Simulation summary

Crystal  Symmetry  Case  Method  Remark  Heat of solution at saturation [eV]  Change of volume [Å³ per solute atom]
Ta3Al2C  P4132  dilute Si solute  r2SCAN  it replaces Al  1.41  -2.7